r²SCAN predicts that Ti₈Bi (space group I4/mmm) has a reflectivity for light of wavelength 450 nm of 50 %, a reflectivity for light of wavelength 550 nm of 49 %, a reflectivity for light of wavelength 633 nm of 56 % and a reflectivity for light of wavelength 650 nm of 58 %.
r²SCAN gives Ca2Rh4Ga3Ge (space group P-4m2) a reflectivity for light of wavelength 450 nm of 57 %, a reflectivity for light of wavelength 550 nm of 60 %, a reflectivity for light of wavelength 633 nm of 59 % and a reflectivity for light of wavelength 650 nm of 59 %.
r²SCAN predicts that Y5MgSe6 (space group C2/m) has a reflectivity for light of wavelength 450 nm of 10 %, a reflectivity for light of wavelength 550 nm of 50 %, a reflectivity for light of wavelength 633 nm of 68 % and a reflectivity for light of wavelength 650 nm of 70 %.
r²SCAN predicts that VCoCuAl (space group F-43m) has a reflectivity for light of wavelength 450 nm of 54 %, a reflectivity for light of wavelength 550 nm of 48 %, a reflectivity for light of wavelength 633 nm of 46 % and a reflectivity for light of wavelength 650 nm of 46 %.
r²SCAN gives Sc2PdSi (space group Amm2) a reflectivity for light of wavelength 450 nm of 46 %, a reflectivity for light of wavelength 550 nm of 53 %, a reflectivity for light of wavelength 633 nm of 52 % and a reflectivity for light of wavelength 650 nm of 52 %.
r²SCAN gives YRuZn₂ (space group Pnma) a reflectivity for light of wavelength 450 nm of 50 %, a reflectivity for light of wavelength 550 nm of 52 %, a reflectivity for light of wavelength 633 nm of 55 % and a reflectivity for light of wavelength 650 nm of 56 %.
r2SCAN+U gives Cu₂MnCr₃O₈ (space group R-3m) a reflectivity for light of wavelength 450 nm of 18 %, a reflectivity for light of wavelength 550 nm of 17 %, a reflectivity for light of wavelength 633 nm of 20 % and a reflectivity for light of wavelength 650 nm of 21 %.
r2SCAN+rVV10 predicts that Ba₃Bi₂Sb₄ (space group C2/m) has a reflectivity for light of wavelength 450 nm of 47 %, a reflectivity for light of wavelength 550 nm of 44 %, a reflectivity for light of wavelength 633 nm of 44 % and a reflectivity for light of wavelength 650 nm of 44 %.
r²SCAN predicts that Y3Ir2Si4 (space group C2/m) has a reflectivity for light of wavelength 450 nm of 38 %, a reflectivity for light of wavelength 550 nm of 44 %, a reflectivity for light of wavelength 633 nm of 52 % and a reflectivity for light of wavelength 650 nm of 53 %.
r²SCAN gives monoclinic CoGe (space group C2/m) a reflectivity for light of wavelength 450 nm of 45 %, a reflectivity for light of wavelength 550 nm of 45 %, a reflectivity for light of wavelength 633 nm of 49 % and a reflectivity for light of wavelength 650 nm of 50 %.
r2SCAN+rVV10 gives NaLa₄Se₅ (space group I4/m) a reflectivity for light of wavelength 450 nm of 11 %, a reflectivity for light of wavelength 550 nm of 17 %, a reflectivity for light of wavelength 633 nm of 11 % and a reflectivity for light of wavelength 650 nm of 10 %.
r²SCAN predicts that BaSrAg (space group I4mm) has a reflectivity for light of wavelength 450 nm of 41 %, a reflectivity for light of wavelength 550 nm of 53 %, a reflectivity for light of wavelength 633 nm of 64 % and a reflectivity for light of wavelength 650 nm of 63 %.
r²SCAN gives LaNb2Ge2 (space group I4/mmm) a reflectivity for light of wavelength 450 nm of 49 %, a reflectivity for light of wavelength 550 nm of 53 %, a reflectivity for light of wavelength 633 nm of 54 % and a reflectivity for light of wavelength 650 nm of 54 %.
r²SCAN gives PtAu₂Zn₆ (space group Fmmm) a reflectivity for light of wavelength 450 nm of 53 %, a reflectivity for light of wavelength 550 nm of 68 %, a reflectivity for light of wavelength 633 nm of 72 % and a reflectivity for light of wavelength 650 nm of 72 %.
r²SCAN gives Y₂Zn₂In₃ (space group Cmcm) a reflectivity for light of wavelength 450 nm of 56 %, a reflectivity for light of wavelength 550 nm of 60 %, a reflectivity for light of wavelength 633 nm of 58 % and a reflectivity for light of wavelength 650 nm of 57 %.
r²SCAN predicts that Mg₂Ni₃As (space group P6₃/mmc) has a reflectivity for light of wavelength 450 nm of 49 %, a reflectivity for light of wavelength 550 nm of 51 %, a reflectivity for light of wavelength 633 nm of 51 % and a reflectivity for light of wavelength 650 nm of 51 %.
r²SCAN gives BaSrCa2Rh (space group P4/mmm) a reflectivity for light of wavelength 450 nm of 52 %, a reflectivity for light of wavelength 550 nm of 47 %, a reflectivity for light of wavelength 633 nm of 46 % and a reflectivity for light of wavelength 650 nm of 47 %.
r²SCAN predicts that Sr2Au6In (space group P-3m1) has a reflectivity for light of wavelength 450 nm of 61 %, a reflectivity for light of wavelength 550 nm of 69 %, a reflectivity for light of wavelength 633 nm of 69 % and a reflectivity for light of wavelength 650 nm of 69 %.
r²SCAN predicts that CaMn₂Si₂C (space group P4/mmm) has a reflectivity for light of wavelength 450 nm of 46 %, a reflectivity for light of wavelength 550 nm of 51 %, a reflectivity for light of wavelength 633 nm of 57 % and a reflectivity for light of wavelength 650 nm of 57 %.
r²SCAN predicts that HfZr2InC (space group P4/mmm) has a reflectivity for light of wavelength 450 nm of 60 %, a reflectivity for light of wavelength 550 nm of 48 %, a reflectivity for light of wavelength 633 nm of 44 % and a reflectivity for light of wavelength 650 nm of 44 %.
r²SCAN gives AgAu₃Zn₂ (space group Cmmm) a reflectivity for light of wavelength 450 nm of 62 %, a reflectivity for light of wavelength 550 nm of 77 %, a reflectivity for light of wavelength 633 nm of 85 % and a reflectivity for light of wavelength 650 nm of 86 %.
r²SCAN predicts that SrPtGa3 (space group I4mm) has a reflectivity for light of wavelength 450 nm of 61 %, a reflectivity for light of wavelength 550 nm of 71 %, a reflectivity for light of wavelength 633 nm of 73 % and a reflectivity for light of wavelength 650 nm of 73 %.
r²SCAN predicts that VFeRuZn (space group F-43m) has a reflectivity for light of wavelength 450 nm of 61 %, a reflectivity for light of wavelength 550 nm of 63 %, a reflectivity for light of wavelength 633 nm of 60 % and a reflectivity for light of wavelength 650 nm of 60 %.
r²SCAN predicts that CaRuB₄ (space group Cmmm) has a reflectivity for light of wavelength 450 nm of 42 %, a reflectivity for light of wavelength 550 nm of 42 %, a reflectivity for light of wavelength 633 nm of 44 % and a reflectivity for light of wavelength 650 nm of 44 %.